Simulation summary

trigonal Nb3ICl7 in P3m1, #156 by r²SCAN+rVV10 → in-plane (ab) electron effective mass 5.0 m₀, me* along c 20 m₀